Computed values

DFT-r2SCAN gives RhCuGa2 (Cmme) an average volume per atom of 13.4 A^3/atom.

r2SCAN+rVV10 predicts that tetragonal LiTlS2 (I-42d) has an average volume per atom of 23.3 A^3/atom.

DFT-r2SCAN predicts that orthorhombic ordered Ba0.375Sr0.625 (Cmmm) has an average volume per atom of 59.5 A^3/atom.

r2SCAN+rVV10 gives triclinic Li2SrHfCl8 (P-1) an average volume per atom of 25.8 A^3/atom.

DFT-r2SCAN gives orthorhombic TiGeRuO6 (Pmn21) an average volume per atom of 10.2 A^3/atom.

r2SCAN+rVV10 predicts that triclinic C12H6N4O2S (P-1) has an average volume per atom of 10.2 A^3/atom.

DFT-r2SCAN predicts that cubic SrCaAl4O8 (F-43m) has an average volume per atom of 11.2 A^3/atom.

DFT-r2SCAN gives tetragonal Fe13Co3 (P4/mmm) an average volume per atom of 11.5 A^3/atom.

DFT-r2SCAN gives ZrAgCu4 (F-43m) an average volume per atom of 13.9 A^3/atom.

DFT-r2SCAN predicts that tetragonal CaMnSb2 (P4/nmm) has an average volume per atom of 26.1 A^3/atom.

DFT-PBEsol predicts that BaCu2In (Pmma) has an average volume per atom of 22.6 A^3/atom.

r2SCANh gives orthorhombic SrTa6O16 (Amm2) an average volume per atom of 12.8 A^3/atom.